BaRu2In9 (space group P6/mmm); r²SCAN; principal component of the electric field gradient at the barium site: -0.13 ×10²¹ V/m²; Ba-site field-gradient asymmetry parameter: 0.00; abs(CQ) for Ba: 0.768 MHz; highest Ba NQR frequency: 0.384 MHz; principal component of the electric field gradient at the ruthenium site: 3.93 ×10²¹ V/m²; Ru-site field-gradient asymmetry parameter: 0.00
MgNiIn4 (space group I4/mcm); r²SCAN; principal component of the electric field gradient at the magnesium site: -1.72 ×10²¹ V/m²; Mg-site field-gradient asymmetry parameter: 0.00; abs(CQ) for Mg: 8.30 MHz; highest Mg NQR frequency: 2.49 MHz; principal component of the electric field gradient at the indium site: -6.41 ×10²¹ V/m²; In-site field-gradient asymmetry parameter: 0.90
La2AcGaN4 (space group Cmcm); r²SCAN; principal component of the electric field gradient at the lanthanum site: 1.79 ×10²¹ V/m²; La-site field-gradient asymmetry parameter: 0.66; abs(CQ) for La: 8.91 MHz; highest La NQR frequency: 1.82 MHz; principal component of the electric field gradient at the gallium site: -8.74 ×10²¹ V/m²; Ga-site field-gradient asymmetry parameter: 0.66
Zr6TiBi2 (space group P-62m); r²SCAN; principal component of the electric field gradient at the titanium site: 1.87 ×10²¹ V/m²; Ti-site field-gradient asymmetry parameter: 0.00; abs(CQ) for Ti: 11.2 MHz; highest Ti NQR frequency: 2.40 MHz; principal component of the electric field gradient at the bismuth site: 6.76 ×10²¹ V/m²; Bi-site field-gradient asymmetry parameter: 0.00
Ba3MgSi2 (space group Ibam); r²SCAN; principal component of the electric field gradient at the magnesium site: 0.093 ×10²¹ V/m²; Mg-site field-gradient asymmetry parameter: 0.85; abs(CQ) for Mg: 0.446 MHz; highest Mg NQR frequency: 0.121 MHz; principal component of the electric field gradient at the silicon site: 2.38 ×10²¹ V/m²; Si-site field-gradient asymmetry parameter: 0.71
V2O3(OH) (space group Pm); r2SCAN+U; principal component of the electric field gradient at the hydrogen site: 3.48 ×10²¹ V/m²; H-site field-gradient asymmetry parameter: 0.07; abs(CQ) for H: 0.240 MHz; highest H NQR frequency: 0.184 MHz
AgGa4Al3 (space group C2/m); r²SCAN; principal component of the electric field gradient at the silver site: 1.30 ×10²¹ V/m²; Ag-site field-gradient asymmetry parameter: 0.03
MgNi2RuC (space group P4/mmm); r²SCAN; principal component of the electric field gradient at the magnesium site: 1.26 ×10²¹ V/m²; Mg-site field-gradient asymmetry parameter: 0.00; abs(CQ) for Mg: 6.07 MHz; highest Mg NQR frequency: 1.82 MHz; principal component of the electric field gradient at the nickel site: 4.65 ×10²¹ V/m²; Ni-site field-gradient asymmetry parameter: 0.57
MgPdPt (space group Pnma); r²SCAN; principal component of the electric field gradient at the magnesium site: 0.41 ×10²¹ V/m²; Mg-site field-gradient asymmetry parameter: 0.79; abs(CQ) for Mg: 1.96 MHz; highest Mg NQR frequency: 0.536 MHz; principal component of the electric field gradient at the palladium site: 3.54 ×10²¹ V/m²; Pd-site field-gradient asymmetry parameter: 0.68
TmAgSn (space group P6_3mc); r²SCAN; principal component of the electric field gradient at the silver site: 0.76 ×10²¹ V/m²; Ag-site field-gradient asymmetry parameter: 0.00; principal component of the electric field gradient at the tin site: 5.56 ×10²¹ V/m²; Sn-site field-gradient asymmetry parameter: 0.00
Y8PdGe3Te4 (space group R-3m); r2SCAN+rVV10; principal component of the electric field gradient at the palladium site: -1.73 ×10²¹ V/m²; Pd-site field-gradient asymmetry parameter: 0.00; abs(CQ) for Pd: 27.7 MHz; highest Pd NQR frequency: 8.30 MHz; principal component of the electric field gradient at the germanium site: -1.58 ×10²¹ V/m²; Ge-site field-gradient asymmetry parameter: 0.96
RhAsS4 (space group C2/m); r2SCAN+rVV10; principal component of the electric field gradient at the rhodium site: 3.82 ×10²¹ V/m²; Rh-site field-gradient asymmetry parameter: 0.27; principal component of the electric field gradient at the arsenic site: -6.53 ×10²¹ V/m²; As-site field-gradient asymmetry parameter: 0.30; abs(CQ) for As: 49.1 MHz; highest As NQR frequency: 24.9 MHz